First-principles data

* Y3Ga5O12 in Ia-3d, interstitial F: r²SCAN, against HSE06's band edges donor level below the CBM 3.03 eV, ionization energy of the deepest defect level, measured from the nearer band edge 2.32 eV, EA − EV 2.32 eV
* NaB3 in P4/mbm, In substituting for Na: r²SCAN, against HSE06's band edges donor level below the CBM 1.23 eV, ionization energy of the deepest defect level, measured from the nearer band edge 0.32 eV
* Hf3GeO8 in I-42m, N in an interstitial position: r²SCAN, against HSE06's band edges donor level below the CBM 4.61 eV, EA − EV 2.66 eV, ionization energy of the deepest defect level, measured from the nearer band edge 2.66 eV
* 8-MnP4, Cr substituting for Mn: r²SCAN, against HSE06's band edges donor level below the CBM 0.68 eV, ionization energy of the deepest defect level, measured from the nearer band edge 0.68 eV, EA − EV 1.05 eV, classical capture barrier 3.24 eV, acceptor PL peak energy 0.98 eV